Simulation summary

At the GW (G₀W₀@r2SCAN) level, rhombohedral barium bismuthate [R-3] shows a calculated Eg of 0.80 eV.

According to r2SCAN+rVV10, diphosphorus trioxide [P21] has an in-plane conduction-band effective mass of 1.4 m₀, an electron density-of-states effective mass of 3.1 m₀, an effective density of states in the conduction band at room temperature of 1.4e+20 cm^-3, a splitting between the lowest and second-lowest conduction bands of 0.20 eV, an effective mass of a hole (m*h) of 0.98 m₀ and a hole mass mh along the layers of 0.79 m₀.

At the r2SCAN level, ordered Zr3In0.25Al0.75 [P4/mmm] shows a plasma frequency ωp of 3.36 eV, an RMS Fermi velocity of 3.67 ×10⁵ m/s, an interconnect figure of merit ρλ of 16.5 ×10⁻¹⁶ Ω m², a smallest intraband plasma frequency of 3.24 eV, a maximum plasma frequency of 3.42 eV and a product of resistivity and electron mean free path along the most favourable axis of 15.8 ×10⁻¹⁶ Ω m².

According to r2SCAN, La2Ir4AuSn3 [P-4m2] has an elastic shear modulus of 33.6 GPa, a Young's modulus of elasticity of 93.2 GPa, a Poisson's ratio σ of 0.39, a density of 12.3 g cm⁻³, a bulk modulus −V(∂P/∂V) of 137 GPa and an elastic anisotropy (universal index) of 0.10.

At the HSE06 + spin-orbit coupling level, valence-band holes in strontium stannate [Imma] shows a thermopower at room temperature for a doping level of 1e+18 cm⁻³ of 699 uV/K, a thermopower at room temperature for a doping level of 1e+19 cm⁻³ of 501 uV/K, a thermopower at room temperature for a doping level of 1e+20 cm⁻³ of 306 uV/K and a thermopower at room temperature for a doping level of 1e+21 cm⁻³ of 129 uV/K.

At the HSE06 + spin-orbit coupling level, BaAu2 [P6/mmm] shows a thermopower of the undoped material at room temperature assuming DOS-proportional scattering of 8 uV/K, a thermopower of the undoped material at 600 K assuming DOS-proportional scattering of 14 uV/K and a thermopower of the undoped material at 900 K assuming DOS-proportional scattering of 17 uV/K.

According to r2SCAN, the 99Ru Mössbauer spectrum of HfVRu2 [Fm-3m] has an isomer shift (IS) at the Ru site relative to Ru metal of -0.06 mm/s, an electric quadrupole interaction parameter eQV_zz for ruthenium of -0.15 mm/s, an electric field gradient (EFG) Vzz at ruthenium nuclei of -1.95 ×10²¹ V/m² and an asymmetry parameter η of the Ru EFG tensor of 0.13.

According to HSE06, substitutional gallium on the cadmium site complexed with substitutional indium on the cadmium site in zinc-blende cadmium telluride has a binding energy for Ga(Cd)^{+} + In(Cd)^{+} → (Ga(Cd)–In(Cd))^{2+} (energy cost of separating the pair) of -0.31 eV and a binding energy for Ga(Cd)^{+} + In(Cd)^{+} + 2 e⁻ → (Ga(Cd)–In(Cd))^{0} (energy cost of separating the pair) of 0.02 eV.

At the r2SCAN level, ZrTiAsP [P63mc] shows an abs. cross section per particle volume (small sphere in water, 400–700 nm) of 14 μm²/μm³ and an abs. cross section per particle volume (small sphere in water, 700–1350 nm) of 5.5 μm²/μm³.

At the r2SCAN level, cobalt arsenic sulfide [P213] (remark: signs depend on the cell's orientation) shows a piezoelectric modulus d14 of -1.2 pC/N.

According to r2SCAN, PdPt2Zn [P4/mmm] has a Fermi-level density of states g(EF) in the presence of SOC of 0.93 per eV per atom.

According to r2SCAN+rVV10, AgCd3Br8 [C2/m] has an electronic density of states at the Fermi level N(EF) of 0.14 per eV per atom.

According to r2SCAN, Ni2AuIn [Fm-3m] has a reflectance (λ = 450 nm) of 42 %, a reflectance (λ = 550 nm) of 43 %, a reflectance (λ = 633 nm) of 53 % and a reflectance (λ = 650 nm) of 55 %.

At the r2SCAN+rVV10 level, a film of trigonal SnS2(0001) on cubic SnF3(111) shows an ideal work of separation of 0.156 J m⁻², a minimum interfacial distance of 3.22 Å and an interface dipole (ID) of -0.221 eV.

According to r2SCAN, CaGa [Pnma] has a ΘD (elastic) of 315.2 K.

According to r2SCAN+rVV10, C12H6HgI2N2O2 [Cc] has a closest C–H contact distance of 1.08 Å, a closest C–O contact distance of 1.21 Å, a closest C–N contact distance of 1.33 Å, a distance between nearest carbon atoms of 1.38 Å, a closest Hg–N contact distance of 2.42 Å and a closest Hg–I contact distance of 2.69 Å.

At the r2SCAN level, AlAs3O9 [Cc] shows a B/G ratio of 1.42, a longitudinal elastic wave velocity (vl) of 5.52 km/s, a shear-wave speed cs of 3.32 km/s, an average sound velocity of 3.68 km/s, a θ_Debye of 465 K and a minimal lattice thermal conductivity (k_min) of 1.2 W m⁻¹ K⁻¹.

At the r2SCAN level, YbB2C [P42/mbc] shows an electron occupation of the 5d subshell per ytterbium atom of 1.7, an electron occupation of the 4f subshell per ytterbium atom of 13.5, an EF-referenced center of mass of the occupied Yb 4f partial DOS of -0.82 eV, an electron occupation of the 2p subshell per boron atom of 2.3, an EF-referenced center of mass of the occupied B 2p partial DOS of -4.68 eV and an electron occupation of the 2p subshell per carbon atom of 3.3.

According to r2SCAN, Ca2Pt4CuSi3 [P-4m2] has a plasma frequency ωp of 4.66 eV, an RMS Fermi velocity of 5.29 ×10⁵ m/s, an interconnect figure of merit ρλ of 12.4 ×10⁻¹⁶ Ω m², a smallest intraband plasma frequency of 3.47 eV, a maximum plasma frequency of 5.16 eV and a product of resistivity and electron mean free path along the most favourable axis of 10.1 ×10⁻¹⁶ Ω m².

At the r2SCAN level, Sr2Au3InGa4 [P-4m2] (remark: metallic, and in good metals electrons carry most of the heat) shows a B/G ratio of 2.54, a longitudinal elastic wave velocity (vl) of 3.53 km/s, a shear-wave speed cs of 1.79 km/s, an average sound velocity of 2.01 km/s, a θ_Debye of 214 K and a minimal lattice thermal conductivity (k_min) of 0.51 W m⁻¹ K⁻¹.

At the MACE-MPA-0 (machine-learned potential) level, sodium potassium niobate [Cm] (remark: doubtful) shows a heat of formation of -2.59 eV atom⁻¹.

At the HSE06 level, a (001)-oriented surface of BiAs3S6 [P21/m] (S termination above As and S, from the bulk band edges) shows a surface ionization potential (IP) of 5.59 eV.

At the r2SCAN level, KLi3Pa2S6 [C2/m] shows a total magnetic moment per atom of 0.17 μB per atom.

According to r2SCAN, La2Ir4ZnGa3 [P-4m2] has a Fermi-level density of states g(EF) in the presence of SOC of 0.42 per eV per atom.